Simulation summary

| compound | symmetry | functional | result |
|---|---|---|---|
| triclinic CuP10 | P-1 | r2SCAN+rVV10 | unit-cell volume 889.7 Å³; number of formula units Z 4 |
| monoclinic V4NiPd | P2/m | SG4 | unit-cell volume 76.48 Å³; number of formula units Z 1; volume per atom 12.75 Å³ |
| triclinic C8H28AgBiBr8N4 | P-1 | r2SCAN+rVV10 | unit-cell volume 614.5 Å³; number of atoms in the cell 50 |
| orthorhombic RaSrSnO4 | Aem2 | DFT (r2SCAN) | unit-cell volume (Z = 4) 454.4 Å³ |
| tetragonal TaMo2 | I4/mmm | EAM (force field) | unit-cell volume (Z = 2) 97.78 Å³ |
| wurtzite-derived Zn3WN4 | - | HSE06+D3 | unit-cell volume 191.5 Å³; number of atoms in the cell 16 |
| orthorhombic Zr2MoN3 | Immm | MACE-MPA-0 (machine-learned potential) | unit-cell volume (12 atoms) 139.4 Å³ |
| monoclinic Ca3C3S | Cm | DFT (r2SCAN) | unit-cell volume 244.7 Å³; number of formula units Z 2 |
| monoclinic Mo2Rh6Pt | C2/m | DFT (r2SCAN) | unit-cell volume 255.6 Å³; number of formula units Z 2 |
| beta-magnesium arsenide | P-3m1 | PET-OMAD-S (machine-learned potential) | unit-cell volume 104.9 Å³; number of formula units Z 1 |
| rhombohedral W6Cr7 | R-3m | PET-OMat-S (machine-learned potential) | unit-cell volume (hexagonal axes, 39 atoms) 537.2 Å³; volume per atom 13.77 Å³ |
| rhombohedral ZnTe (zinc telluride) | R3m | DFT-PBEsol | unit-cell volume (hexagonal axes) 503.1 Å³; number of atoms in the cell 18 |
| rhombohedral NiCuAl2 | R3m | DFT (r2SCAN) | unit-cell volume (hexagonal axes) 152.6 Å³; number of atoms in the cell 12 |
| monoclinic Co2F6·3H2O | Cm | r2SCAN+rVV10 | unit-cell volume 299.2 Å³; number of atoms in the cell 34; volume per atom 8.800 Å³ |
| orthorhombic TlNO3 (thallium(I) nitrate) | Pnma | r2SCAN+rVV10 | unit-cell volume (20 atoms) 305.8 Å³; volume per atom 15.29 Å³ |
| orthorhombic Mg3TeSe2 | Cmc21 | MACE-MPA-0 (machine-learned potential) | unit-cell volume (24 atoms) 702.6 Å³ |
| rhombohedral Fe14CoAl | R3m | DFT (r2SCAN) | unit-cell volume (hexagonal axes) 564.5 Å³; number of atoms in the cell 48 |
| tetragonal CdHgZn2Te4 | P-42m | hybrid DFT (HSE06) | unit-cell volume 256.4 Å³; number of formula units Z 1 |
| FePtNi | P3m1 | DFT-PBEsol | unit-cell volume (3 atoms) 37.76 Å³ |
| orthorhombic MgLa3O | Pmmm | SevenNet-0 (machine-learned potential) | unit-cell volume (Z = 1) 136.3 Å³ |
| tetragonal Ga2SnBi2 | I4/mmm | r2SCAN+rVV10 | unit-cell volume 257.5 Å³; number of formula units Z 2; volume per atom 25.75 Å³ |
| hexagonal LuAuGe | P63mc | PET-MAD-S 1.6 (machine-learned potential) | unit-cell volume (6 atoms) 118.2 Å³ |
| rhombohedral ReSTe | R3m | DFT (LDA) | unit-cell volume (hexagonal axes, 9 atoms) 179.5 Å³ |
| orthorhombic CsCu2VS4 | Ama2 | hybrid DFT (HSE06) | unit-cell volume (Z = 4) 802.0 Å³ |
| monoclinic Pb4Sn2Te3Se3 | C2/m | DFT-PBEsol | unit-cell volume 717.4 Å³; number of formula units Z 2; volume per atom 29.89 Å³ |
| rhombohedral InI3 (indium(III) iodide) | R-3 | r2SCAN+rVV10 | unit-cell volume (hexagonal axes) 935.3 Å³; number of formula units Z 6 |
| tetragonal Ni2CuIn | P4/mmm | DFT (r2SCAN) | unit-cell volume (Z = 1) 51.81 Å³ |
| tetragonal Ba2ScNbO6 | P4/mmm | DFT (r2SCAN) | unit-cell volume (Z = 1) 140.7 Å³ |
| Rh3Ni2 | C2/m | hybrid DFT (HSE06) | unit-cell volume (10 atoms) 123.7 Å³; volume per atom 12.37 Å³ |
| GaAl | R-3m | DFT (r2SCAN) | unit-cell volume (hexagonal axes) 99.22 Å³; number of formula units Z 3 |
| orthorhombic Al4SnO7 | Pmn21 | DFT (r2SCAN) | unit-cell volume (24 atoms) 325.0 Å³ |
| Sn | P6/mmm | r2SCAN+rVV10 | unit-cell volume 27.04 Å³; number of atoms in the cell 1 |